[LDA] K2NaBP2 [C2/m, no. 12]: cell volume = 599.4 Å³, number of atoms in the cell = 24, volume per atom = 24.97 Å³
[PBE] SnGeSiS6 [Cc, no. 9]: cell volume = 926.6 Å³, number of formula units Z = 4, volume per atom = 25.74 Å³
[PET-OMat-S (machine-learned potential)] Co3Bi [I4/mmm, no. 139]: cell volume (8 atoms) = 110.0 Å³, volume per atom = 13.74 Å³
[r2SCAN] FeSeO4 [Pmn21] (remark: not the ground state): cell volume (12 atoms) = 143.8 Å³, volume per atom = 11.98 Å³
[r²SCAN+U] Na2Mn9SiO12 [P3m1, no. 156]: cell volume = 317.3 Å³, number of atoms in the cell = 24
[r²SCAN+U] Gd8V7O24 [P-1, no. 2]: cell volume = 456.3 Å³, number of atoms in the cell = 39
[r2SCAN] Sr4SnN4 [P-1, no. 2]: cell volume = 347.9 Å³, number of atoms in the cell = 18
[HSE06] HfSnO4 [P-4m2, no. 115]: cell volume = 67.56 Å³, number of formula units Z = 1